Computed values

Calculations on Ca4TeSeF4 (Cmmm) with HSE06 hybrid DFT yield a unit-cell volume of 374.4 Å³ and a number of formula units Z of 2.

With r2SCAN meta-GGA, we obtain for Ta9V2S2 (I4/mmm) a volume of the unit cell of 449.8 Å³, a number of formula units Z of 2 and a volume per atom of 17.30 Å³.

With PET-OMat-S (machine-learned potential), we obtain for Sc3AgGa5 (P-62m) a volume of the conventional unit cell of 164.9 Å³ and a number of formula units Z of 1.

Calculations on TaRh2In (Fm-3m) with MACE-MPA-0 (machine-learned potential) yield a volume of the unit cell of 263.4 Å³ and a number of formula units Z of 4.

Calculations on Cs4KCuSb2 (R-3m) with r2SCAN+rVV10 yield a conventional cell volume (hexagonal axes) of 1015 Å³ and a number of formula units Z of 3.

With r2SCAN+D4, we obtain for ZrNbTe4 (C2/m) a unit cell volume of 350.2 Å³ and a number of atoms in the cell of 12.

With r2SCAN meta-GGA, we obtain for Lu2BeO4 (P2_1) a unit cell volume of 156.5 Å³, a number of atoms in the cell of 14 and a volume per atom of 11.18 Å³.

With r2SCAN+rVV10, we obtain for Pb4SnTe5 (R-3m) a cell volume (hexagonal axes) of 1010 Å³ and a number of atoms in the cell of 30.